Simulation summary

Task: estimate the r2SCAN meta-GGA result for IrZrSc$_{2}$ in Cmcm.
Answer: Sc-3d N(E$_{F}$) per eV per Sc atom 0.77, Zr-4d N(E$_{F}$) per eV per Zr atom 1.02 and Ir-5d N(E$_{F}$) per eV per Ir atom 0.25

Q: What does r²SCAN+rVV10 give for Al$_{2}$Cu$_{5}$Te$_{7}$ in C2?
A: The Cu-3d N(E$_{F}$) per eV per Cu atom is 0.41, the Al-3p N(E$_{F}$) per eV per Al atom is 0.073, the Te-5s N(E$_{F}$) per eV per Te atom is 0.011 and the Te-5p N(E$_{F}$) per eV per Te atom is 0.67.

Q: What does r2SCAN meta-GGA give for GaNiHf$_{4}$ in I422?
A: The Hf-5d N(E$_{F}$) per eV per Hf atom is 1.11, the Ni-3d N(E$_{F}$) per eV per Ni atom is 0.54, the Ga-4s N(E$_{F}$) per eV per Ga atom is 0.020 and the Ga-4p N(E$_{F}$) per eV per Ga atom is 0.33.

Task: estimate the r2SCAN meta-GGA result for InAu$_{4}$MgY$_{2}$ in P4/mmm.
Answer: Y-4d N(E$_{F}$) per eV per Y atom 0.83, Au-5d N(E$_{F}$) per eV per Au atom 0.080, In-5s N(E$_{F}$) per eV per In atom 0.036 and In-5p N(E$_{F}$) per eV per In atom 0.53

Task: estimate the r2SCAN meta-GGA result for CuPt$_{2}$Sc in Pmmm.
Answer: Sc-3d N(E$_{F}$) per eV per Sc atom 0.28, Pt-5d N(E$_{F}$) per eV per Pt atom 0.18 and Cu-3d N(E$_{F}$) per eV per Cu atom 0.078

Q: What does r2SCAN meta-GGA give for Au$_{4}$Er in I4/m?
A: The Er-5d N(E$_{F}$) per eV per Er atom is 0.56 and the Au-5d N(E$_{F}$) per eV per Au atom is 0.051.

Q: What does r2SCAN meta-GGA give for Ga$_{3}$NiY$_{4}$ in Pmm2?
A: The Y-4d N(E$_{F}$) per eV per Y atom is 0.80, the Ni-3d N(E$_{F}$) per eV per Ni atom is 0.46, the Ga-4s N(E$_{F}$) per eV per Ga atom is 0.012 and the Ga-4p N(E$_{F}$) per eV per Ga atom is 0.41.

Task: estimate the r2SCAN meta-GGA result for Ga$_{2}$PtMg$_{8}$ in C2/m.
Answer: Pt-5d N(E$_{F}$) per eV per Pt atom 0.088, Ga-4s N(E$_{F}$) per eV per Ga atom 0.040 and Ga-4p N(E$_{F}$) per eV per Ga atom 0.53

Task: estimate the r2SCAN meta-GGA result for Ir$_{4}$Eu$_{3}$Ge$_{4}$ in I$\bar{4}$3m.
Answer: Eu-5d N(E$_{F}$) per eV per Eu atom 0.32, Eu-4f N(E$_{F}$) per eV per Eu atom 1.37, Ir-5d N(E$_{F}$) per eV per Ir atom 0.45, Ge-4s N(E$_{F}$) per eV per Ge atom 0.043 and Ge-4p N(E$_{F}$) per eV per Ge atom 0.24

Task: estimate the r2SCAN meta-GGA result for AgTiZr$_{2}$C in P4/mmm.
Answer: Zr-4d N(E$_{F}$) per eV per Zr atom 0.64, Ti-3d N(E$_{F}$) per eV per Ti atom 0.85, Ag-4d N(E$_{F}$) per eV per Ag atom 0.12 and C-2p N(E$_{F}$) per eV per C atom 0.062

Task: estimate the r2SCAN meta-GGA result for Pt2NiAl in Cmmm.
Answer: Pt-5d N(E$_{F}$) per eV per Pt atom 0.39, Ni-3d N(E$_{F}$) per eV per Ni atom 1.11 and Al-3p N(E$_{F}$) per eV per Al atom 0.15

Q: What does r2SCAN meta-GGA give for Al$_{3}$NiMg$_{2}$ in P6$_{3}$/mmc?
A: The Ni-3d N(E$_{F}$) per eV per Ni atom is 0.26 and the Al-3p N(E$_{F}$) per eV per Al atom is 0.29.

Task: estimate the r2SCAN meta-GGA result for W$_{3}$Nb$_{2}$ in I4/mmm.
Answer: Nb-4d N(E$_{F}$) per eV per Nb atom 0.35 and W-5d N(E$_{F}$) per eV per W atom 0.38

Task: estimate the r2SCAN meta-GGA result for GaZnAuZr in Pmmm.
Answer: Zr-4d N(E$_{F}$) per eV per Zr atom 1.04, Au-5d N(E$_{F}$) per eV per Au atom 0.15, Zn-3d N(E$_{F}$) per eV per Zn atom 0.010, Ga-4s N(E$_{F}$) per eV per Ga atom 0.011 and Ga-4p N(E$_{F}$) per eV per Ga atom 0.25

Q: What does r2SCAN meta-GGA give for Cu$_{2}$Ge in P4/nmm?
A: The Cu-3d N(E$_{F}$) per eV per Cu atom is 0.13, the Ge-4s N(E$_{F}$) per eV per Ge atom is 0.064 and the Ge-4p N(E$_{F}$) per eV per Ge atom is 0.54.

Task: estimate the r2SCAN meta-GGA result for Ir$_{6}$Fe$_{5}$Cr in Immm.
Answer: Cr-3d N(E$_{F}$) per eV per Cr atom 0.53, Fe-3d N(E$_{F}$) per eV per Fe atom 0.33 and Ir-5d N(E$_{F}$) per eV per Ir atom 0.37